DFT results

Calculations on CaCrLaMoO<sub>6</sub> (Pc) with r²SCAN+U yield a unit-cell volume (Z = 2) of 239.4 Å³ and a volume per atom of 11.97 Å³.
With PET-OMAD-S (machine-learned potential), we obtain for Ca<sub>3</sub>MgTe<sub>4</sub> (Pm-3m) a unit-cell volume (Z = 1) of 239.0 Å³.
With PBEsol, we obtain for Nb<sub>5</sub>Zr<sub>4</sub> (P-3m1) a unit-cell volume of 174.0 Å³, a number of formula units Z of 1 and a volume per atom of 19.34 Å³.
With BEEF-vdW, we obtain for Cu<sub>2</sub>Ga<sub>2</sub>MgZn (P-3m1) a unit-cell volume of 94.85 Å³ and a number of formula units Z of 1.
With r²SCAN+D4, we obtain for silicon monotelluride (Cmc2<sub>1</sub>) a unit-cell volume (8 atoms) of 231.7 Å³.
Calculations on BeHg3Zn2Te6 (Cm) with PBEsol yield a unit-cell volume of 720.2 Å³ and a number of formula units Z of 2.
Calculations on La3N2Cl3 (Cmcm) with r²SCAN+rVV10 yield a unit-cell volume of 713.3 Å³ and a number of atoms in the cell of 32.
Calculations on monoclinic zirconia (P2<sub>1</sub>/c) with rigid-ion Morse (force field) yield a unit-cell volume of 141.6 Å³ and a number of formula units Z of 4.
With r²SCAN+rVV10, we obtain for Au<sub>2</sub>Cl<sub>8</sub>Hg (C2/c) a unit-cell volume of 1162 Å³, a number of atoms in the cell of 44 and a volume per atom of 26.40 Å³.
With r2SCAN, we obtain for Mg<sub>2</sub>O<sub>9</sub>Ta<sub>2</sub>V<sub>2</sub> (P-3c1) a unit-cell volume of 324.9 Å³, a number of formula units Z of 2 and a volume per atom of 10.83 Å³.
With r2SCAN, we obtain for AuLaSb (P6<sub>3</sub>/mmc) a unit-cell volume (Z = 4) of 325.4 Å³ and a volume per atom of 27.12 Å³.
Calculations on C<sub>2</sub>GePb<sub>3</sub> (Imm2) with PBEsol yield a unit-cell volume (12 atoms) of 267.1 Å³.
Calculations on K3LuSi2O6(OH)2 (P-1) with r2SCAN yield a unit-cell volume of 422.1 Å³, a number of atoms in the cell of 32 and a volume per atom of 13.19 Å³.
With r2SCAN, we obtain for Cu<sub>3</sub>F<sub>8</sub>Se (C222) a unit-cell volume of 338.4 Å³, a number of atoms in the cell of 24 and a volume per atom of 14.10 Å³.
Calculations on InOTi<sub>3</sub> (Cmmm) with LDA yield a unit-cell volume (20 atoms) of 288.4 Å³.
With LDA, we obtain for hcp tantalum a unit-cell volume (2 atoms) of 35.23 Å³.